First-principles data

Ti4MnCo (P4/mmm, no. 123)
functional: DFT (r2SCAN)
slope of ln(magnetic moment) vs. ln(volume): 1.39
bulk modulus B: 110 GPa

Re4OsC (Pmm2)
functional: DFT (r2SCAN)
formation enthalpy: -0.06 eV/atom

Sr2Pt2In (Immm, no. 71)
functional: DFT (r2SCAN)
density of states at the Fermi energy including spin-orbit interaction: 0.49 per eV per atom

BePb3S3Se (R3m, no. 160)
functional: DFT-PBEsol
lowest optical-branch frequency at the BZ center (negative for an imaginary mode): -238.7 cm^-1

hexagonal CuAlO2(10-10) with an InP(110) overlayer, coincidence cell 2
functional: r²SCAN+rVV10 with HSE06 band edges
valence-band edge of InP above that of CuAlO2: 1.11 eV
conduction-band edge of InP above that of CuAlO2: -1.01 eV

ZrSe2 (zirconium(IV) selenide) (P63mc, no. 186)
functional: optB86b-vdW
energy barrier for interlayer sliding: 1.12 meV/Å²
energy barrier for interlayer sliding at the more resistant gap if two exist: 1.12 meV/Å²

Sc4Pt2Cu3 (P-3m1, no. 164)
functional: DFT (r2SCAN)
real part of the dielectric constant at a wavelength of 633 nm: -7.6
Im(ε) at 633 nm: 13

Sr2ZnTe2F2 (P-4m2), +3.6% biaxial strain in the (100) plane
functional: DFT (r2SCAN)
remark: without LO-TO splitting
highest Γ-point phonon frequency: 269 cm^-1

YNb2Ge2 (Fmmm, no. 69)
functional: DFT (LDA)
calculated bandgap: 0.00 eV

SrZnAsF (P4/nmm), As on F's site
functional: r²SCAN with HSE06 band edges
no. of unpaired e⁻ (charge +2): 0.00
no. of unpaired e⁻ (charge +1): 1
no. of unpaired e⁻ (charge 0): 0.00
no. of unpaired e⁻ (charge -1): 1

ScInS3 (Cmc21)
functional: r²SCAN+rVV10
average Bader volume of Sc: 10.3 Å^3
average Bader volume of In: 18.4 Å^3
average Bader volume of S: 29.2 Å^3

NaMnZr2F11 (C2/m, no. 12)
functional: r²SCAN+U
calculated bandgap: 4.37 eV

GaGe2Bi (I-42d, no. 122)
functional: r²SCAN+rVV10
rigidity modulus: 31.1 GPa
E: 78.6 GPa
ν: 0.26
ρ_calc: 6.49 g/cm³
bulk modulus B: 55.1 GPa
universal anisotropy index A^U: 0.39

HfPd4Zn2Sn (P4/mmm, no. 123)
functional: DFT (r2SCAN)
reflectance (λ = 450 nm): 44 %
reflectance (λ = 550 nm): 44 %
reflectance (λ = 633 nm): 44 %
reflectance (λ = 650 nm): 46 %

BiRhO3 (R3c, no. 161), at a temperature of 300 K
functional: DFT (r2SCAN)
grain-interior phonon thermal conductivity parallel to a at 100 nm grain size: 5.4 W/(m K)
grain-interior phonon thermal conductivity parallel to b at 100 nm grain size: 5.4 W/(m K)
κL ∥ c (within one 100 nm grain): 5.2 W/(m K)

Ti6CN5 (P-31m)
functional: DFT (r2SCAN)
ρ(300 K): 26.9 μΩ·cm

rutile zinc(II) fluoride (P42/mnm, no. 136)
functional: DFT (r2SCAN)
in-plane (ab) hole effective mass: 2.4 m0
hole mass parallel to the c-axis: 4.2 m0

Sn2BiScSe2S3 (Cm, no. 8)
functional: DFT-PBEsol
median optical excitation energy: 2.407 eV

Na6CuCl8 (I4/mmm)
functional: DFT (r2SCAN)
net spin moment: 0.00 μB per atom

SrCuCl4 (I4/mcm)
functional: DFT-PBEsol
maximum spin magnetic moment on a single atom: 0.467 μB

CdAl4As4S (R3m, no. 160)
functional: GW (G0W0@r²SCAN)
calculated bandgap: 2.63 eV

CaInAlTe4 (P4/nbm, no. 125)
functional: MACE-MPA-0 (machine-learned potential)
Hill shear modulus: 11.43 GPa
aggregate Young's modulus Y (VRH): 29.43 GPa
elastic tensor component C11: 28.01 GPa
elastic tensor component C12: 19.50 GPa
elastic tensor component C13: 14.08 GPa
elastic tensor component C33: 63.65 GPa

TaPdNi2Ge2 (P4mm, no. 99)
functional: PBEsol+SOC
density of states within about 0.2 eV of the Fermi energy: 0.788 states/eV per atom
maximum spin magnetic moment on a single atom: 0.093 μB
largest absolute orbital contribution to an atom's magnetic moment: 0.016 μB

FeRhI6 (P-31m)
functional: hybrid DFT (HSE06)
largest absolute integrated magnetization in any Fe atomic sphere: 3.94 μB